Computed values

Compound  Space group  Theory  Result
MgCdI4  C2/m, monoclinic  PBE+D3(BJ)  unit-cell volume 414.9 Å³; number of formula units Z 2; volume per atom 34.57 Å³
Sr3AsIBr2  P4/mmm, tetragonal  HSEsol  unit-cell volume (Z = 1) 248.3 Å³
Ba7GaBi2O2  I4/mmm, tetragonal  r²SCAN  unit-cell volume (24 atoms) 844.3 Å³
Sc4SnGeC  Cmcm, orthorhombic  r²SCAN  unit-cell volume (28 atoms) 562.2 Å³
Ag3Ga4  Amm2, orthorhombic  GGA-PBE  unit-cell volume 258.5 Å³; number of atoms in the cell 14; volume per atom 18.46 Å³
PbCd2I3Cl3  R3  r2SCAN+rVV10  unit-cell volume (hexagonal axes) 939.3 Å³; number of atoms in the cell 27
BaCuSeF  P4/nmm  HSEsol  unit-cell volume (8 atoms) 158.4 Å³
Y2In2Se  R-3m, rhombohedral  r²SCAN  unit-cell volume (hexagonal axes, Z = 3) 390.0 Å³; volume per atom 26.00 Å³